formula & space group & method & Δn & optical refractive index & experiment \\
\hline
BiMnVO5 & P-1 & HSE06, on the structure from r2SCAN+U, of the electrons alone, at long wavelengths & 0.166 & 2.126 & - \\
cubic strontium titanium trioxide & Pm-3m & r2SCANh, of the electrons alone, at long wavelengths & 0.000 & 2.287 & refractive index = 2.41 (cubic, 298 K); SrTiO3 (phase not stated): size of the birefringence = 0.001 (single crystal, 99% 18O-substituted, ferroelectric, approximate low-temperature maximum, zero field, rotating analyzer) \\
Ca2PdH4 & Pnma & HSEsol, of the electrons alone, at long wavelengths & 0.068 & 2.445 & - \\
Sr2ZnSi2O7 & P-421m & r2SCAN0, of the electrons alone, at long wavelengths & 0.007 & 1.634 & - \\
thortveitite-type scandium pyrosilicate & - & r2SCAN, of the electrons alone, at long wavelengths & 0.077 & 1.826 & refractive index = 1.785 (at 589 nm, middle principal value) \\
calcium dichloride & Fm-3m & PBE0, of the electrons alone, at long wavelengths & 0.000 & 1.690 & CaCl2 (Pnnm): refractive index = 1.52 (at 589 nm, 298 K) \\
caesium perrhenate & F-43m & PBE0, of the electrons alone, at long wavelengths & 0.000 & 1.470 & - \\
scheelite-type silver(I) perrhenate & - & r2SCAN, of the electrons alone, at long wavelengths & 0.003 & 2.068 & - \\
chalcopyrite silver aluminum ditelluride & - & r2SCAN, of the electrons alone, at long wavelengths & 0.031 & 2.752 & - \\
Na$_2$Zr(OH)$_6$ & R-3 & r2SCAN, of the electrons alone, at long wavelengths & 0.023 & 1.628 & - \\
Sm$_4$Si$_2$O$_7$Se$_3$ & I4$_1$/amd & r2SCANh, of the electrons alone, at long wavelengths & 0.015 & 2.244 & - \\
cadmium orthogermanate & Pnma & HSE06, of the electrons alone, at long wavelengths & 0.026 & 1.769 & - \\
zircon-type ZrSiO$_4$ & - & PBE0, of the electrons alone, at long wavelengths & 0.055 & 1.913 & size of the birefringence = 0.059 (zircon, high-type zircon), refractive index = 1.93 (zircon, at 589 nm, single value listed) \\
BaB$_2$S$_4$ & Cc & r2SCANh, of the electrons alone, at long wavelengths & 0.150 & 2.098 & - \\